Task: estimate the r²SCAN+rVV10 result for AgAt (F4̄3m).
Answer: relative energy of the rock-salt structure -27 meV/atom

Q: What does r2SCAN meta-GGA give for Y₅CuPb₃ (P6₃/mcm)?
A: The average Bader charge of Y is 1.51 e, the average Bader charge of Cu is -1.33 e and the average Bader charge of Pb is -2.08 e.

Q: What does r2SCAN meta-GGA give for Na on Zr's site in amorphous ZrO2 (mean over sites, Fermi level at the valence band's top, against bcc Na and ω-Zr) (remark: the same calculation in HSE06 failed its lab check; a learned potential made the glass)?
A: The E_f (q = -1) is 10.40 eV, the E_f (q = -2) is 11.78 eV and the E_f (q = -3) is 12.72 eV.

Task: estimate the r2SCAN meta-GGA result for SrSnO3 (R-3c) (remark: has imaginary modes).
Answer: maximum phonon wavenumber 767 cm^-1

Task: estimate the r2SCAN meta-GGA result for Zr5PdBi3 (P63/mcm).
Answer: shear modulus G 52.5 GPa, elastic modulus 136 GPa, Poisson's coefficient ν 0.30, volumetric mass density 9.84 g/cm³, bulk modulus 112 GPa and universal anisotropy factor A_U 0.24

Task: estimate the HSE06 + SOC result for conduction-band electrons in CaTa₂O₃(PO₄)₂ (C2/c).
Answer: thermoelectric power at 300 K and a carrier density of 1e+18 cm⁻³ -671 μV/K, thermoelectric power at 300 K and a carrier density of 1e+19 cm⁻³ -473 μV/K, thermoelectric power at 300 K and a carrier density of 1e+20 cm⁻³ -277 μV/K and thermoelectric power at 300 K and a carrier density of 1e+21 cm⁻³ -93 μV/K

Task: estimate the r2SCAN meta-GGA result for CoIrZnAl (F4̄3m).
Answer: absorption cross section per unit volume of a small sphere in water from 400 to 700 nm 19 μm²/μm³ and absorption cross section per unit volume of a small sphere in water from 700 to 1350 nm 4.4 μm²/μm³

Q: What does r2SCAN meta-GGA give for Sr₃In₂F₁₂ (P4/mbm)?
A: The electron effective mass m_n* (density of states) is 0.58 mₑ, the CB effective density of states at 300 K is 1.1e+19 per cm³, the energy of the next conduction band above the lowest one is 1.24 eV, the effective mass (holes) is 24 mₑ, the density-of-states mass m_d* for holes is 24 mₑ and the VB effective density of states at 300 K is 3e+21 per cm³.